PBE+D3(BJ) predicts that GeSiC<sub>2</sub> in P-6m2 has a bulk modulus of 87 GPa.